Calculations on CsNa3Pa4O12 (Im-3) with r²SCAN+SOC yield a magnitude of the valence-band spin splitting of 0.00 meV, a valence-band spin-splitting coefficient α of 0.00 eV Å, a spin splitting of the conduction band of 0.00 meV and a spin-splitting coefficient α_CB of 0.00 eV Å. Calculations on CaSi(PO₄)₂ (C2/m) with r²SCAN+SOC yield a magnitude of the valence-band spin splitting of 0.00 meV, a valence-band spin-splitting coefficient α of 0.00 eV Å, a spin splitting of the conduction band of 0.00 meV and a spin-splitting coefficient α_CB of 0.00 eV Å. With r²SCAN+SOC, we obtain for La₄Al₆O₁₅ (C2/c) a magnitude of the valence-band spin splitting of 0.00 meV, a valence-band spin-splitting coefficient α of 0.00 eV Å, a spin splitting of the conduction band of 0.00 meV and a spin-splitting coefficient α_CB of 0.00 eV Å. With r²SCAN+SOC, we obtain for 3R-cuprous aluminate a magnitude of the valence-band spin splitting of 0.00 meV, a valence-band spin-splitting coefficient α of 0.00 eV Å, a spin splitting of the conduction band of 0.00 meV and a spin-splitting coefficient α_CB of 0.00 eV Å. Calculations on sodium carbide (Na₂C₂) (I4₁/acd) with r²SCAN+SOC yield a magnitude of the valence-band spin splitting of 0.00 meV, a valence-band spin-splitting coefficient α of 0.00 eV Å, a spin splitting of the conduction band of 0.00 meV and a spin-splitting coefficient α_CB of 0.00 eV Å. Calculations on Ag5InF8 (I-4) with r²SCAN+SOC yield a magnitude of the valence-band spin splitting of 12 meV and a spin splitting of the conduction band of 0.00 meV. Calculations on C₂₁H₄₈N₃NaZn (P1) with r²SCAN+SOC yield a magnitude of the valence-band spin splitting of 0.00 meV and a spin splitting of the conduction band of 0.00 meV. Calculations on TlInF₂ (P4mm) with r²SCAN+SOC yield a magnitude of the valence-band spin splitting of 0.00 meV, a valence-band spin-splitting coefficient α of 0.05 eV Å and a spin splitting of the conduction band of 0.00 meV. With r²SCAN+SOC, we obtain for ScPSe2S2 (P-1) a magnitude of the valence-band spin splitting of 0.00 meV, a valence-band spin-splitting coefficient α of 0.00 eV Å, a spin splitting of the conduction band of 0.00 meV and a spin-splitting coefficient α_CB of 0.00 eV Å. With r²SCAN+SOC, we obtain for Cs₂PbTeSe (P2₁/m) a magnitude of the valence-band spin splitting of 0.00 meV, a valence-band spin-splitting coefficient α of 0.00 eV Å, a spin splitting of the conduction band of 0.00 meV and a spin-splitting coefficient α_CB of 0.00 eV Å. Calculations on Cs2AsOF5 (I4mm) with r²SCAN+SOC yield a magnitude of the valence-band spin splitting of 0.00 meV and a spin splitting of the conduction band of 0.00 meV. Calculations on Rb3K2TlCl6 (C2/m) with r²SCAN+SOC yield a magnitude of the valence-band spin splitting of 0.00 meV, a valence-band spin-splitting coefficient α of 0.00 eV Å, a spin splitting of the conduction band of 0.00 meV and a spin-splitting coefficient α_CB of 0.00 eV Å. Calculations on AgBiMo₂O₈ (I4̄) with r²SCAN+SOC yield a magnitude of the valence-band spin splitting of 92 meV and a spin splitting of the conduction band of 240 meV. Calculations on CsRb₂Np₃O₁₂ (R3̄m) with r²SCAN+SOC yield a magnitude of the valence-band spin splitting of 0.00 meV, a valence-band spin-splitting coefficient α of 0.00 eV Å, a spin splitting of the conduction band of 0.00 meV and a spin-splitting coefficient α_CB of 0.00 eV Å. Calculations on Ca6N3Br2Cl (P-3m1) with r²SCAN+SOC yield a magnitude of the valence-band spin splitting of 0.00 meV, a valence-band spin-splitting coefficient α of 0.00 eV Å, a spin splitting of the conduction band of 0.00 meV and a spin-splitting coefficient α_CB of 0.00 eV Å. With r²SCAN+SOC, we obtain for BaH₂Te₂O₈ (P2₁/c) a magnitude of the valence-band spin splitting of 0.00 meV, a valence-band spin-splitting coefficient α of 0.00 eV Å, a spin splitting of the conduction band of 0.00 meV and a spin-splitting coefficient α_CB of 0.00 eV Å.